DFT results

Crystal & Space group & Case & Theory & Result \\
\hline
FeCo3 & Pm-3m & on the lattice of TiCo3 & DFT (LDA) & N(E) within ~0.2 eV of EF 1.178 states/eV per atom; Fermi velocity averaged over the Fermi surface 2.827 10⁵ m/s; spin polarization near the Fermi level -59.84 %; maximum spin magnetic moment on a single atom 2.513 μB \\
FeCoNi₃(110) surface & I4mm & 5.2 Å thick & DFT (PBEsol) & N(E) within ~0.2 eV of EF 1.468 states/eV per atom; spin polarization near the Fermi level -69.27 %; maximum spin magnetic moment on a single atom 2.959 μB \\
Pt₃Ag & P4/mmm & - & rev-vdW-DF2 & N(E) within ~0.2 eV of EF 1.463 states/eV per atom; Fermi velocity averaged over the Fermi surface 2.963 10⁵ m/s \\
Pt₃Ni₃Cd₂ & Pmmm & spin polarisation off & DFT (PBEsol) & N(E) within ~0.2 eV of EF 1.266 states/eV per atom; total energy minus that of the run with ferromagnetic starting moments 18.44 meV per Ni atom \\
Mg₃Rh₂Cu & Cmmm & - & r2SCAN+rVV10 & N(E) within ~0.2 eV of EF 0.212 states/eV per atom \\
Cr₂Rh₃ & I4/mmm & sheared by +4.5% between the [110] and [001] axes & DFT (PBEsol) & N(E) within ~0.2 eV of EF 0.976 states/eV per atom; E_strain 14.48 meV per atom; tangential stress 8.050 GPa \\
Zr₂ZnAl & I4/mmm & - & TM & N(E) within ~0.2 eV of EF 0.766 states/eV per atom; Fermi velocity averaged over the Fermi surface 3.796 10⁵ m/s \\
Ti₃S & Cmcm & - & WC & N(E) within ~0.2 eV of EF 0.772 states/eV per atom \\
aluminum monophosphide (AlP) & P6̄m2 & - & DFT (r2SCAN) & N(E) within ~0.2 eV of EF 0.273 states/eV per atom; Fermi velocity averaged over the Fermi surface 12.33 10⁵ m/s; E − EZB 611.6 meV per atom \\
Ta₄W₃Mo₄(100) surface & C2/m & 14.3 Å thick & SG4 & N(E) within ~0.2 eV of EF 0.789 states/eV per atom \\
Rb₂LiNiF₆ & Fm3̄m & - & DFT (PBEsol) & N(E) within ~0.2 eV of EF 0.441 states/eV per atom; spin polarization near the Fermi level 100 %; maximum spin magnetic moment on a single atom 0.782 μB \\
Cu₃Zn & P6̄m2 & - & rSCAN & N(E) within ~0.2 eV of EF 0.290 states/eV per atom; Fermi velocity averaged over the Fermi surface 10.19 10⁵ m/s \\
Nb₂MoAu & Fm3̄m & - & BEEF-vdW & N(E) within ~0.2 eV of EF 1.041 states/eV per atom; Fermi velocity averaged over the Fermi surface 3.178 10⁵ m/s \\
NbCoP(100) surface & Pnma & 12.1 Å thick & hybrid DFT (HSE06) & N(E) within ~0.2 eV of EF 0.463 states/eV per atom \\
Ca₂RuZn₆(0001) surface & P3̄m1 & 11.6 Å thick & hybrid DFT (HSE06) & N(E) within ~0.2 eV of EF 0.422 states/eV per atom \\
Zr₃Al₂ & P4/mbm & at p = 10 GPa & DFT (LDA) & N(E) within ~0.2 eV of EF 0.883 states/eV per atom \\